## orthorhombic ordered Sn0.75Ge0.25O2 in Immm, #71, Ag_i center
r2SCAN, against HSE06's band edges results
deepest defect level measured from the nearest band edge: 1.36 eV

## β-Ga2O3, nearest-neighbor Al_Ga–v_O pair
r²SCAN results
metastable charge-state transition level (0/+) referenced to the VBM: 1.32 eV